Calculated properties

Cu₂MgSiS₄ (010)/tetragonal ZrO₂ (101) heterostructure, coincidence cell 2
functional: r2SCAN+rVV10 with HSE06 band edges
VBO (film relative to the substrate): 2.91 eV
CBO (film relative to the substrate): 0.323 eV

AgAlS₂ (103)/CuGaSe₂ (103) heterostructure
functional: r2SCAN+rVV10 with dielectric-dependent hybrid r2SCAN band edges
remark: not checked against measurements
VBO (film relative to the substrate): -1.63 eV
CBO (film relative to the substrate): 0.85 eV

CuScO₂ (112̄0)/BaSb₂O₆ (101̄2) heterostructure
functional: r2SCAN+rVV10 with HSE06 band edges
VBO (film relative to the substrate): 3.20 eV
CBO (film relative to the substrate): 1.99 eV

Pm-3m KMgF3(110) on Pnma NdGaO3(001)
functional: r2SCAN+rVV10 with HSE06 band edges
remark: 4f levels left out
VBO (film relative to the substrate): -3.46 eV
CBO (film relative to the substrate): 0.658 eV

AlN (112̄0)/SiGe (110) heterostructure
functional: r2SCAN+rVV10 with HSE06 band edges
VBO (film relative to the substrate): -3.12 eV
CBO (film relative to the substrate): 1.52 eV

P2/c ZnWO4(010) on P3221 SiO2(01-11)
functional: r2SCAN+rVV10 with HSE06 band edges
VBO (film relative to the substrate): 0.36 eV
CBO (film relative to the substrate): -3.16 eV

SrSi₆N₈ (100)/AgCd₂GaS₄ (100) heterostructure
functional: r2SCAN+rVV10 with HSE06 band edges
VBO (film relative to the substrate): -0.79 eV
CBO (film relative to the substrate): 1.43 eV

P21/c Ba3P14(10-1) on P-4m2 Ga2AsP(112) [zincblende (110)], fit 3
functional: r2SCAN+rVV10 with HSE06 band edges
VBO (film relative to the substrate): -0.371 eV
CBO (film relative to the substrate): 0.304 eV

InP (110)/CuAlTe₂ (110) heterostructure, coincidence cell 3
functional: HSE06
remark: this method missed its lab check
VBO (film relative to the substrate): -0.46 eV
CBO (film relative to the substrate): -1.18 eV

AlAs (110)/Sr₄P₂O (001) heterostructure
functional: r2SCAN+rVV10 with HSE06 band edges
VBO (film relative to the substrate): -0.10 eV
CBO (film relative to the substrate): -0.02 eV

Rb₂PtCl₆ (110)/KNdTe₂ (101̄4) heterostructure
functional: r2SCAN+rVV10 with HSE06 band edges
remark: 4f levels left out
VBO (film relative to the substrate): -2.86 eV
CBO (film relative to the substrate): -1.44 eV

La₂O₂S (0001)/BaTe (100) heterostructure, coincidence cell 2
functional: r2SCAN+rVV10 with HSE06 band edges
VBO (film relative to the substrate): -1.42 eV
CBO (film relative to the substrate): 0.615 eV

CuInTe₂ (110)/Mg₂Si (110) heterostructure
functional: r2SCAN+rVV10 with HSE06 band edges
VBO (film relative to the substrate): -0.29 eV
CBO (film relative to the substrate): 0.01 eV

AlN (101̄0)/CaTe (100) heterostructure
functional: r2SCAN+rVV10 with HSE06 band edges
VBO (film relative to the substrate): -1.66 eV
CBO (film relative to the substrate): 1.96 eV

V₂MoO₈ (010)/HfSe₃ (001) heterostructure
functional: r2SCAN+rVV10 with HSE06 band edges
VBO (film relative to the substrate): -1.99 eV
CBO (film relative to the substrate): -0.87 eV

NaF (100)/cubic C (100) heterostructure
functional: r2SCAN+rVV10 with HSE06 band edges
VBO (film relative to the substrate): -1.90 eV
CBO (film relative to the substrate): 1.63 eV

BeSe (110)/SrTiO₃ (100) heterostructure
functional: r2SCAN+rVV10 with HSE06 band edges
VBO (film relative to the substrate): 1.45 eV
CBO (film relative to the substrate): 1.45 eV

I-42d ZnSnAs2(100) on F-43m CuBr(100), fit 2
functional: HSE06
remark: not checked against measurements
VBO (film relative to the substrate): 1.00 eV
CBO (film relative to the substrate): -0.51 eV

BaAl₂O₄ (0001)/HfSe₃ (001) heterostructure
functional: r2SCAN+rVV10 with HSE06 band edges
VBO (film relative to the substrate): -1.13 eV
CBO (film relative to the substrate): 3.68 eV

I-42d AgAlSe2(110) on Fmmm Rb2P3(001)
functional: r2SCAN+rVV10 with HSE06 band edges
VBO (film relative to the substrate): -1.51 eV
CBO (film relative to the substrate): -0.55 eV

F-43m InP(111)A on P-3m1 Ag2BaS2(0001), fit 2
functional: r2SCAN+rVV10 with HSE06 band edges
VBO (film relative to the substrate): 0.669 eV
CBO (film relative to the substrate): 0.0643 eV

Fm-3m NaCl(100) on R-3m RbTbS2(10-11)
functional: r2SCAN+rVV10 with HSE06 band edges
remark: 4f levels left out
VBO (film relative to the substrate): -2.22 eV
CBO (film relative to the substrate): 1.34 eV

GaSe (0001) [P6₃/mmc]/rhombohedral MoS₂ (0001) heterostructure
functional: r2SCAN+rVV10 with HSE06 band edges
VBO (film relative to the substrate): 0.27 eV
CBO (film relative to the substrate): 0.66 eV

F-43m CdSe(110) on P42/mnm MgF2(110)
functional: r2SCAN+rVV10 with HSE06 band edges
VBO (film relative to the substrate): 5.22 eV
CBO (film relative to the substrate): -3.02 eV

I-42m Cu2CdGeTe4(001) on Pm-3m BaZrO3(100)
functional: r2SCAN+rVV10 with HSE06 band edges
VBO (film relative to the substrate): 2.08 eV
CBO (film relative to the substrate): -2.07 eV

ilmenite-type CaSnO₃ (0001)/MgF₂ (101) heterostructure
functional: r2SCAN+rVV10 with HSE06 band edges
VBO (film relative to the substrate): 4.45 eV
CBO (film relative to the substrate): -0.374 eV

ZrS₂ (0001)/GeSe (100) heterostructure
functional: r2SCAN+rVV10 with HSE06 band edges
VBO (film relative to the substrate): -1.14 eV
CBO (film relative to the substrate): -0.804 eV

P3221 SiO2(10-10) on Fm-3m ZrO2(110)
functional: r2SCAN+rVV10 with HSE06 band edges
VBO (film relative to the substrate): -0.0848 eV
CBO (film relative to the substrate): 2.78 eV

CuNbO₃ (110)/CaCl₂ (100) heterostructure
functional: r2SCAN+rVV10 with HSE06 band edges
VBO (film relative to the substrate): 1.41 eV
CBO (film relative to the substrate): -3.39 eV

LiO (101̄0)/Ba₃In₂O₆ (001) heterostructure
functional: r2SCAN+rVV10 with HSE06 band edges
VBO (film relative to the substrate): -0.714 eV
CBO (film relative to the substrate): 1.53 eV

InGaAs₂ (112) [zincblende (110)]/ZnGeAs₂ (110) heterostructure, coincidence cell 2
functional: r2SCAN+rVV10 with HSE06 band edges
remark: not checked against measurements
VBO (film relative to the substrate): 0.02 eV
CBO (film relative to the substrate): -0.44 eV

Sr₃SiO (010)/Si₂CN₄ (100) heterostructure
functional: r2SCAN+rVV10 with HSE06 band edges
VBO (film relative to the substrate): 3.29 eV
CBO (film relative to the substrate): -1.80 eV